Computed values

Calculations on CaAu2In2 (I4/mmm) with DFT (PBEsol) yield a conventional cell volume (Z = 2) of 231.7 Å³. Calculations on Ge₃S₄Se₂ (P3̄m1) with PBE+D3(BJ) yield a conventional cell volume (Z = 1) of 182.6 Å³ and a volume per atom of 20.29 Å³. With BLYP, we obtain for BiZn₂Ba₂SbF₂ (P4mm) a conventional cell volume (Z = 1) of 215.5 Å³. Calculations on full-Heusler BiAuSr₂ with PET-OMAD-S (machine-learned potential) yield a conventional cell volume of 482.8 Å³ and a number of atoms in the cell of 16. With DFT (LDA), we obtain for strontium selenide (SrSe₂) (I4/mmm) a conventional cell volume (6 atoms) of 162.1 Å³. Calculations on Pt₂STe (P2₁/m) with PET-OMAD-S (machine-learned potential) yield a conventional cell volume of 161.8 Å³, a number of formula units Z of 2 and a volume per atom of 20.23 Å³. With SevenNet-0 (machine-learned potential), we obtain for lanthanum aluminium oxide (I4/mcm) a conventional cell volume of 222.7 Å³, a number of atoms in the cell of 20 and a volume per atom of 11.13 Å³. With DFT (r2SCAN), we obtain for manganese vanadium selenide (MnV₃Se₆) (R3) a conventional cell volume (hexagonal axes, Z = 3) of 611.1 Å³.